{"compound": "rhombohedral GeTe(11-20)/YF3(010)", "method": "r2SCAN+rVV10 with HSE06 band edges", "valence offset (film less substrate) [eV]": 6.13, "conduction offset (film less substrate) [eV]": -3.48}
{"compound": "AgInTe2(001)/CdZnTe2(001) [zincblende (100)], lattice match 4", "method": "r2SCAN+rVV10 with HSE06 band edges", "remark": "not checked against measurements", "valence offset (film less substrate) [eV]": 0.25, "conduction offset (film less substrate) [eV]": -0.48}
{"compound": "Fm-3m SrO(100) on I41/a SrMoO4(001)", "method": "r2SCAN+rVV10 with HSE06 band edges", "valence offset (film less substrate) [eV]": 1.68, "conduction offset (film less substrate) [eV]": 1.27}
{"compound": "BeO(10-10)/MgPdF6(11-20), lattice match 3", "method": "r2SCAN+rVV10 with HSE06 band edges", "valence offset (film less substrate) [eV]": 1.97, "conduction offset (film less substrate) [eV]": 7.33}
{"compound": "LaOF(101)/V2MoO8(010)", "method": "r2SCAN+rVV10 with HSE06 band edges", "valence offset (film less substrate) [eV]": 0.233, "conduction offset (film less substrate) [eV]": 4.68}
{"compound": "Ar(100)/Ca2ZnN2(001)", "method": "r2SCAN+rVV10 with HSE06 band edges", "valence offset (film less substrate) [eV]": -8.85, "conduction offset (film less substrate) [eV]": -0.04}
{"compound": "Mg2PN3(100)/YScO3(110)", "method": "r2SCAN+rVV10 with HSE06 band edges", "valence offset (film less substrate) [eV]": 2.08, "conduction offset (film less substrate) [eV]": 0.93}
{"compound": "InGaP2(112) [zincblende (110)]/BiFeO3(11-20)", "method": "r2SCAN+rVV10 with HSE06 band edges", "valence offset (film less substrate) [eV]": 1.56, "conduction offset (film less substrate) [eV]": -0.04}
{"compound": "Er2O2Se(01-11)/Ga2AsP(100) [zincblende (110)]", "method": "r2SCAN+rVV10 with HSE06 band edges", "remark": "4f levels left out", "valence offset (film less substrate) [eV]": -1.10, "conduction offset (film less substrate) [eV]": 0.11}
{"compound": "trigonal SiO2(01-11)/AlSb(110)", "method": "r2SCAN+rVV10 with HSE06 band edges", "valence offset (film less substrate) [eV]": -3.87, "conduction offset (film less substrate) [eV]": 2.44}
{"compound": "SrO(100)/Bi2TeO6(010)", "method": "r2SCAN+rVV10 with HSE06 band edges", "valence offset (film less substrate) [eV]": 0.174, "conduction offset (film less substrate) [eV]": 1.98}
{"compound": "MgO(100)/WSe2(0001)", "method": "r2SCAN+rVV10 with HSE06 band edges", "valence offset (film less substrate) [eV]": -1.21, "conduction offset (film less substrate) [eV]": 4.07}
{"compound": "P42/mnm MgF2(100) on F-43m AlP(110)", "method": "r2SCAN+rVV10 with HSE06 band edges", "valence offset (film less substrate) [eV]": -5.89, "conduction offset (film less substrate) [eV]": 1.47}
{"compound": "R-3c Ga2O3(10-11) on P2/c ScNbO4(010), fit 2", "method": "r2SCAN+rVV10 with HSE06 band edges", "valence offset (film less substrate) [eV]": -0.293, "conduction offset (film less substrate) [eV]": -0.794}
{"compound": "FeAs2(001)/CuInS2(101)", "method": "r2SCAN+rVV10 with HSE06 band edges", "valence offset (film less substrate) [eV]": 0.156, "conduction offset (film less substrate) [eV]": 0.292}
{"compound": "BiI3(01-12)/BaSrTi2O6(110) [perovskite (100)]", "method": "r2SCAN+rVV10 with HSE06 band edges", "valence offset (film less substrate) [eV]": 1.72}
{"compound": "ZnSnP2(110)/ZnSnAs2(110)", "method": "r2SCAN+rVV10 with dielectric-dependent hybrid r2SCAN band edges", "remark": "not checked against measurements", "valence offset (film less substrate) [eV]": -0.45, "conduction offset (film less substrate) [eV]": 0.70}
{"compound": "RuSb2(010)/TaVO5(100)", "method": "r2SCAN+rVV10 with HSE06 band edges", "valence offset (film less substrate) [eV]": 2.98, "conduction offset (film less substrate) [eV]": 0.01}
{"compound": "As2Se3(010)/SrSiO3(11-1)", "method": "r2SCAN+rVV10 with HSE06 band edges", "valence offset (film less substrate) [eV]": 2.61, "conduction offset (film less substrate) [eV]": -1.89}
{"compound": "K2Se(111)/BaMg2Sb2(0001)", "method": "r2SCAN+rVV10 with HSE06 band edges", "valence offset (film less substrate) [eV]": -2.16, "conduction offset (film less substrate) [eV]": -0.37}
{"compound": "Ba3GeO(010)/BaSnF6(10-10)", "method": "r2SCAN+rVV10 with HSE06 band edges", "valence offset (film less substrate) [eV]": 7.78, "conduction offset (film less substrate) [eV]": 0.611}
{"compound": "Th2N2Te(103)/InP(110)", "method": "r2SCAN+rVV10 with HSE06 band edges", "valence offset (film less substrate) [eV]": -0.0117, "conduction offset (film less substrate) [eV]": 0.652}
{"compound": "cubic SrZrO3(100)/TlAsS2(001)", "method": "r2SCAN+rVV10 with HSE06 band edges", "valence offset (film less substrate) [eV]": -0.89, "conduction offset (film less substrate) [eV]": 1.81}
{"compound": "Fm-3m NaCl(100) on Pm-3m CsAu(110), fit 3", "method": "r2SCAN+rVV10 with HSE06 band edges", "valence offset (film less substrate) [eV]": -3.96, "conduction offset (film less substrate) [eV]": 1.66}
{"compound": "GaSb(110)/TiNiSn(110)", "method": "r2SCAN+rVV10 with HSE06 band edges", "valence offset (film less substrate) [eV]": 0.13, "conduction offset (film less substrate) [eV]": 0.15}
{"compound": "Si2CN4(100)/Sn2S3(001)", "method": "r2SCAN+rVV10 with HSE06 band edges", "valence offset (film less substrate) [eV]": -2.25, "conduction offset (film less substrate) [eV]": 2.30}
{"compound": "Fm-3m LiF(100) on F-43m HfPdSn(100)", "method": "r2SCAN+rVV10 with HSE06 band edges", "valence offset (film less substrate) [eV]": -6.70, "conduction offset (film less substrate) [eV]": 4.57}
{"compound": "P63mc AlN(11-20) on 4H SiC(11-20)", "method": "r2SCAN+rVV10", "remark": "this method missed its lab check", "valence offset (film less substrate) [eV]": -1.80, "conduction offset (film less substrate) [eV]": 0.54}
{"compound": "I4/mmm Ba2PbO4(001) on F-43m AlAs(110)", "method": "r2SCAN+rVV10 with HSE06 band edges", "valence offset (film less substrate) [eV]": -2.10, "conduction offset (film less substrate) [eV]": -1.67}
{"compound": "NaBr(100)/KNO3(11-20)", "method": "r2SCAN+rVV10 with HSE06 band edges", "valence offset (film less substrate) [eV]": 1.26, "conduction offset (film less substrate) [eV]": 1.54}
{"compound": "BaSb2O6(11-20)/HfSiO4(110)", "method": "r2SCAN+rVV10 with HSE06 band edges", "valence offset (film less substrate) [eV]": 0.45, "conduction offset (film less substrate) [eV]": -1.98}
{"compound": "CaO(100)/Ba2ZrS4(001)", "method": "r2SCAN+rVV10 with HSE06 band edges", "valence offset (film less substrate) [eV]": -1.18, "conduction offset (film less substrate) [eV]": 2.77}